DFT results

## Fe2TeO6 [P321]
r²SCAN+rVV10 results
total magnetic moment per atom: 0.00 μB per atom

## YSiB [No. 187]
DFT-r2SCAN results
Y 4d partial density of states at the Fermi level per eV per Y atom: 0.23
Si 3p partial density of states at the Fermi level per eV per Si atom: 0.076
B 2p partial density of states at the Fermi level per eV per B atom: 0.10